First-principles data

At the MACE-MPA-0 (machine-learned potential) level, layered lithium chromite in #166 (remark: not the ground state) shows a lowest optical phonon at the zone centre (negative if imaginary) of 152.4 cm⁻¹.